Simulation summary

At the GLLB-SC level, AsH₄Br (P4/nmm) (constrained to the PH₄Br lattice) shows a mean electron effective mass of 0.70 m_e. According to r²SCAN+U, NaCrHfO4 (Imma) has a quadrupole coupling size (Cr) of 6.01 MHz, a highest NQR line (Cr) of 3.15 MHz, a field gradient Vzz (Hf) of -35.0 ×10²¹ V/m², a field gradient's asymmetry (Hf) of 0.13, a quadrupole coupling size (Hf) of 2848 MHz and a highest NQR line (Hf) of 609 MHz. When TiCo2Si (Fm-3m) is measured, the saturation moment per atom is 0.49 μB (L2_1). According to DFT (PBEsol), L21 TiCo₂Si has a net magnetic moment of 0.48 μB/atom. At the r2SCAN meta-GGA level, Co₂Pt₃Zn (P4/mmm) shows a plasma frequency of 6.34 eV, a rms Fermi velocity of 6.24 ×10⁵ m/s, a resistivity times mean free path of 9.24 ×10⁻¹⁶ Ω m², a lowest plasma frequency of 6.06 eV, a highest plasma frequency of 6.48 eV and a resistivity times mean free path along best axis of 8.37 ×10⁻¹⁶ Ω m².